First-principles data

Compound & Space group & Theory & Result \\
\hline
Be$_{3}$ZnTlF$_{9}$ & No. 188 & r²SCAN + SOC & valence spin splitting 6 meV; conduction spin splitting 0.00 meV \\
LiNbSiO5 & C2/c & r2SCAN & nearest neighbours (Si–O) 1.63 Å; nearest neighbours (Li–O) 1.92 Å; nearest neighbours (Nb–O) 1.95 Å \\